DFT results

fluorite-type platinum dialuminide [Fm3̄m, #225] by DFT-LDA -> cell volume V 201.9 Å³, number of atoms in the cell 12
TiAlO₃ [R3c, #161] by DFT (PBEsol) -> cell volume V (hexagonal axes, Z = 6) 284.7 Å³
CaCu₃ [R3̄m, #166] by HSE06 hybrid DFT -> cell volume V (hexagonal axes, Z = 3) 225.9 Å³
TaNb₃N₄ [C2, #5] by DFT (PBEsol) -> cell volume V 170.5 Å³, number of formula units Z 2